DFT results

Task: estimate the r²SCAN result for Zr4ZnC2Sb (P-6m2).
Answer: DOS at the Fermi level (SOC included) 0.51 per eV per atom

Q: What does r²SCAN give for NbFeAl2 (P4/mmm)?
A: The density of states at the Fermi energy is 0.48 per eV per atom.

Task: estimate the r²SCAN result for Sc2MgAl (Fm-3m).
Answer: unscreened plasma frequency 3.32 eV, rms electron group velocity at E_F 3.78 ×10⁵ m/s and ρ_0 × λ 17.6 ×10⁻¹⁶ Ω m²

Q: What does r²SCAN give for La3Ni2P2N3 (I4/mmm) (remark: metallic, and in good metals electrons carry most of the heat)?
A: The bulk/shear modulus ratio is 1.81, the longitudinal sound velocity is 6.20 km/s, the S-wave velocity V_S is 3.49 km/s, the average sound velocity is 3.89 km/s, the Debye temperature θ_D is 464 K and the amorphous limit of the lattice thermal conductivity is 1.2 W/mK.

Task: estimate the r2SCAN+rVV10 result for RbDy2CuSe4 (Cmcm).
Answer: electron effective mass 0.59 m₀

Q: What does r2SCAN+U give for Sr2BiFeO6 (Cmc21)?
A: The atomic volume is 16.3 Å3/atom.

Task: estimate the r²SCAN result for Sc2Ni2Be (C2/c).
Answer: density of states at the Fermi energy 0.72 per eV per atom

Task: estimate the HSE result for Ag2CuPS4 (C2).
Answer: theoretical energy band gap 2.41 eV